Crystal	Symmetry	Functional	Result
MoO4Ta	No. 14	PET-MAD-S 1.6 (machine-learned potential)	unit cell volume 136.3 Å³; number of formula units Z 2
AuSbSr	No. 38	SOGGA11	conventional cell volume (Z = 2) 181.5 Å³; volume per atom 30.25 Å³
RuTa6V	No. 139	GGA-PBEsol	conventional cell volume (Z = 2) 262.9 Å³
SbSe2	No. 12	r²SCAN	unit cell volume 694.6 Å³; number of atoms in the cell 24
HfZr3Fe4	P4/mmm	r²SCAN	unit-cell volume 127.6 Å³; number of formula units Z 1
KNaHgTe2	I-4m2	r²SCAN	volume of the unit cell 336.4 Å³; number of atoms in the cell 10
AgCa2Sn2	No. 12	r²SCAN	cell volume 540.6 Å³; number of formula units Z 4
AgHf2In	No. 123	HISS	cell volume V 81.96 Å³; number of atoms in the cell 4
B2CaF2O3	No. 157	HSE	unit-cell volume (Z = 1) 75.62 Å³
Co12HfSi8Ti	No. 187	GGA-PBEsol	volume of the conventional unit cell (22 atoms) 251.4 Å³; volume per atom 11.43 Å³
RuSn2	No. 140	r²SCAN	volume of the conventional unit cell (12 atoms) 234.9 Å³
B2Cs2O7Sb2	No. 164	r2SCAN+rVV10	volume of the unit cell 208.9 Å³; number of formula units Z 1
Au3PdZr2	No. 99	r²SCAN	volume of the unit cell 110.0 Å³; number of atoms in the cell 6; volume per atom 18.33 Å³
Al2Co4FeMo	No. 166	MACE-MPA-0 (machine-learned potential)	unit-cell volume (hexagonal axes, 24 atoms) 289.9 Å³
Mo (molybdenum)	No. 229	GGA-PBE	volume of the conventional unit cell (2 atoms) 31.61 Å³
NaCl-type ytterbium monoselenide	-	r²SCAN	cell volume 197.5 Å³; number of atoms in the cell 8
ScAuSn	P-62m	HSE	cell volume V (Z = 3) 189.5 Å³
MgPd4Pt3	No. 12	r²SCAN	cell volume V 242.2 Å³; number of formula units Z 2
BAl4Sb3As2	R3m	GGA-PBEsol	unit cell volume (hexagonal axes, 30 atoms) 743.7 Å³; volume per atom 24.79 Å³
CuGa2O4 (copper(II) gallate)	No. 51	r2SCAN+U	cell volume 287.8 Å³; number of formula units Z 4
NpSe	Pm-3m	GGA-PBEsol	cell volume V (2 atoms) 41.76 Å³
CsLiCd3S4	R3m	r²SCAN	unit cell volume (hexagonal axes) 695.2 Å³; number of formula units Z 3
LiHSe (lithium hydrogen selenide)	No. 9	PET-OMAD-S (machine-learned potential)	volume of the unit cell (12 atoms) 209.0 Å³; volume per atom 17.41 Å³
Hg3Mg2OTe4	No. 160	r²SCAN	cell volume (hexagonal axes) 929.3 Å³; number of formula units Z 3